{"compound": "InSbS3", "space_group": "Pnma", "method": "a calculation of effective masses (r2SCAN on HSE06+D3's structure, without spin-orbit coupling)", "absolute VBM offset between spin channels [eV]": 0.00}
{"compound": "trigonal CaMn2P2", "space_group": "P-3m1, trigonal", "method": "a calculation of effective masses (r2SCAN on HSE06+D3's structure, without spin-orbit coupling)", "absolute VBM offset between spin channels [eV]": 0.00}
{"compound": "monoclinic HfSe2S", "space_group": "P2_1/m, monoclinic", "method": "a calculation of effective masses (r2SCAN on HSE06+D3's structure, without spin-orbit coupling)", "absolute VBM offset between spin channels [eV]": 0.00}
{"compound": "chalcopyrite ZnSnAs2", "method": "a calculation of effective masses (r2SCAN on HSE06's structure, without spin-orbit coupling)", "absolute VBM offset between spin channels [eV]": 0.00, "larger of the average electron and hole effective masses in r2SCAN [mₑ]": 0.38}
{"compound": "monoclinic HfSe3", "space_group": "P2_1/m, monoclinic", "method": "a calculation of effective masses (r2SCAN on HSE06+D3's structure, without spin-orbit coupling)", "absolute VBM offset between spin channels [eV]": 0.00}
{"compound": "BaSrO2", "space_group": "R-3m", "method": "a calculation of effective masses (r2SCAN on HSE06's structure, without spin-orbit coupling)", "absolute VBM offset between spin channels [eV]": 0.00}
{"compound": "In2O2(CO3)", "space_group": "Cmcm", "method": "a calculation of effective masses (r2SCAN on HSE06's structure, without spin-orbit coupling)", "absolute VBM offset between spin channels [eV]": 0.00}
{"compound": "CdGeO3", "space_group": "P-31c", "method": "a calculation of effective masses (r2SCAN on HSE06's structure, without spin-orbit coupling)", "absolute VBM offset between spin channels [eV]": 0.00}
{"compound": "tetragonal CuInSi2As4", "space_group": "I-4, tetragonal", "method": "a calculation of effective masses (r2SCAN on HSE06's structure, without spin-orbit coupling)", "absolute VBM offset between spin channels [eV]": 0.00, "larger of the average electron and hole effective masses in r2SCAN [mₑ]": 0.41}
{"compound": "Mg2ZnTeO6", "space_group": "P1", "method": "a calculation of effective masses (r2SCAN on PBE0's structure, without spin-orbit coupling)", "absolute VBM offset between spin channels [eV]": 0.00}